According to DFT (r2SCAN), Rh5BaSi3 (space group Cmcm, orthorhombic) has a mean Ba Bader volume of 24.2 Å3, a mean Rh Bader volume of 18.0 Å3 and a mean Si Bader volume of 12.7 Å3.

At the r²SCAN+rVV10 and r²SCAN level, cubic Na3Sb (space group Fm-3m, cubic) shows a strongest IR peak position of 89 cm-1, a maximum IR mode intensity of 574 km/mol, an IR intensity summed over all modes of 648 km/mol and a highest polar longitudinal optical phonon frequency of 180 cm-1.

At the r²SCAN+rVV10 level, beta-SiBr4 shows an E above hull of 0.0 meV/atom, a cohesive energy per atom of 3.04 eV/atom and a ρ_calc of 3.52 g/cm^3. As measured, SiBr4 (cubic, Pa-3) has a density of 3.292 g/cm³ (194 K).

According to DFT (r2SCAN), ZnNdAsO(101) (space group P4/nmm, tetragonal) (Nd termination above ZnO) (remark: 4f levels left out) has a tensile surface stress τ averaged over in-plane directions of 0.5 N/m.

According to DFT (r2SCAN), the (010) facet of gudmundite (FeSbS) (spin polarisation off) has a surface ionization potential of 4.80 eV.

According to DFT (r2SCAN), a neutral Al-on-Ta antisite defect (AlTa) (site 2 of 2) in Ta2AlLaO8 (space group Cm, monoclinic) (24-atom supercell, elemental reference states) (remark: doubtful) has an E_form of 5.14 eV.

At the DFT (r2SCAN) level, In3Co2Hf3 (space group P-62m, hexagonal) shows a heat of formation of -0.34 eV/atom.

According to DFT (r2SCAN), Mn2YP2 (space group I4/mmm, tetragonal) has a DOS at the Fermi level of 0.54 per eV per atom.